Calculated properties

| Compound | Symmetry | Method | Remark | Result |
|---|---|---|---|---|
| monoclinic W2SeS3 | Pm, monoclinic | r2SCAN and r2SCAN+rVV10 | signs depend on the cell's orientation | electronic EO coefficient r33^el -0.65 pm/V; electronic EO coefficient r21^el 0.47 pm/V; electronic EO coefficient r62^el 0.47 pm/V; electronic EO coefficient r11^el -0.45 pm/V; electronic EO coefficient r42^el 0.08 pm/V; electronic EO coefficient r51^el 0.05 pm/V |
| MgAu2Bi | P4/mmm | r²SCAN | - | EFG Vzz (Mg) 1.05 ×10²¹ V/m²; EFG asymmetry (Mg) 0.00; unsigned quadrupole coupling constant (QCC) of Mg 5.05 MHz; highest zero-field quadrupole resonance frequency of the Mg nuclei 1.51 MHz; EFG Vzz (Bi) -7.82 ×10²¹ V/m²; EFG asymmetry (Bi) 0.00 |